{"formula": "NiGe(001) grown on NbGa3(112)", "xc": "r2SCAN+rVV10", "interface separation energy [J m-2]": 2.47, "shortest interatomic distance across the interface [Å]": 2.44, "work function of NiGe minus that of NbGa3 [eV]": 0.26}
{"formula": "tetragonal KCaHF2", "sg": "P4/mmm", "xc": "HSE06", "calculated minimum direct band gap [eV]": 6.15, "calculated band gap with SOC [eV]": 5.66}
{"formula": "SiO2-GeO2 glass (molar ratio 69:31)", "xc": "r2SCAN+rVV10", "remark": "a learned potential made the glass", "harmonic heat capacity at 500 K [J/g·K]": 0.811, "harmonic heat capacity at 600 K [J/g·K]": 0.861}
{"formula": "trigonal Pd3P2S8", "sg": "P-3m1", "xc": "r2SCAN+rVV10", "energy above hull (E_hull) [meV atom⁻¹]": 0.0, "crystal binding energy relative to isolated atoms [eV atom⁻¹]": 3.84, "volumetric mass density [g cm⁻³]": 3.57}
{"formula": "RaGaO6I", "sg": "P312", "xc": "r2SCAN", "remark": "without LO-TO splitting", "highest optical phonon frequency at Γ [cm-1]": 706}
{"formula": "orthorhombic Sc4SbS2", "sg": "Cmcm", "xc": "r2SCAN", "(ρλ)_max (worst transport axis) [×10⁻¹⁶ Ω m²]": 53.1}
{"formula": "orthorhombic LaPdCuAl5", "sg": "Imm2", "xc": "r2SCAN", "a-axis resistivity at 300 K [μΩ-cm]": 16, "resistivity ρb at T = 300 K [μΩ-cm]": 26, "c-axis resistivity at 300 K [μΩ-cm]": 20}
{"formula": "Zn3Si4O10(OH)2", "sg": "P-1", "xc": "r2SCAN+rVV10", "ΔHf [eV atom⁻¹]": -2.39}
{"formula": "hexagonal La3Mg3Pt2Cu", "sg": "P-62m", "xc": "PBEsol+SOC", "phonon energy at which the cumulative resistivity at 77 K reaches 50% of its total [meV]": 9.9}
{"formula": "tetragonal CsAmCl3", "sg": "P4/mbm", "xc": "r2SCAN+rVV10", "Cl 3p electron count per atom (filled states)": 5.5, "occupied Cl 3p band centre relative to the VBM [eV]": -5.43}
{"formula": "orthorhombic Ra2B5O9I", "sg": "Pnn2", "case": "Be_B, Wyckoff position 4c at (0.18, 0.3, 0.5), growth conditions giving the defect its lowest formation energy", "xc": "r2SCAN with HSE06 band edges", "remark": "further charges may be stable", "E_f(q = 0, EF = E_VBM) [eV]": 1.77, "E_f(q = -1, EF = E_VBM) [eV]": 3.51}
{"formula": "monoclinic Ag2SiS3", "sg": "P2_1/c", "case": "+3% isotropic strain within the (001) plane", "xc": "r2SCAN", "effective mass of electrons [m_0]": 0.26}
{"formula": "SrBPO5", "sg": "P3121", "case": "holes", "xc": "HSE06+SOC", "300 K Seebeck coefficient when doped to 1e+18 carriers per cubic centimeter [μV/K]": 637, "300 K Seebeck coefficient when doped to 1e+19 carriers per cubic centimeter [μV/K]": 440, "300 K Seebeck coefficient when doped to 1e+20 carriers per cubic centimeter [μV/K]": 251, "300 K Seebeck coefficient when doped to 1e+21 carriers per cubic centimeter [μV/K]": 87}
{"formula": "triclinic C8H14ClGaN6S2", "sg": "P-1", "case": "O_Cl", "xc": "r2SCAN+rVV10 with HSE06 band edges", "number of unpaired spins in charge state 0": 1, "number of unpaired spins in charge state -1": 0.00}
{"formula": "orthorhombic TiV2WN2(100) surface", "sg": "Imm2", "case": "thickness t = 7.9 Å", "xc": "PBEsol", "surface energy σ [J m-2]": 2.31}
{"formula": "hexagonal ScGaAl", "sg": "P-6m2", "xc": "PET-OMAD-S (machine-learned potential)", "lowest optical phonon frequency at Γ (imaginary shown as negative) [cm-1]": 101.5}